Computed values

With PBEsol+DMFT, we obtain for Co2NiAl5 (R-3m) (at 3 GPa) a Sommerfeld coefficient γ of 50.416 mJ/(mol K²).